Q: What does DFT (r2SCAN) give for Zr5NiZn4 (space group P4/mmm) (+1.6% biaxial strain in the (001) plane)?
A: The strain energy is 2.854 meV atom⁻¹ and the average in-plane stress (σ_xx + σ_yy)/2 (tensile > 0) is 1.778 GPa.

Task: estimate the DFT (r2SCAN) result for hexagonal Sc₂Mn₁₂P₇ (space group P-6, no. 174).
Answer: ⟨V_Bader⟩(Sc) 10.5 Å³, ⟨V_Bader⟩(Mn) 11.0 Å³ and ⟨V_Bader⟩(P) 17.4 Å³

Task: estimate the rMGGAC result for trigonal Fe₂Al (space group P-3m1, no. 164).
Answer: density of states N(E) averaged over approximately E_F ± 0.2 eV 0.359 states/eV per atom, Fermi-surface average of v_F 6.056 10⁵ m/s, degree of spin polarisation around E_F -4.23 % and maximum spin magnetic moment on a single atom 2.631 μ_B

Q: What does hybrid DFT (HSE06) give for a Nb-on-Ti substitution (Nb(Ti)) (site 2 of 2) in monoclinic Ba₂LaTi₃O₉ (space group P2/m, no. 10) (site fraction 1/6)?
A: The density of states N(E) averaged over approximately E_F ± 0.4 eV is 0.208 states/eV per atom.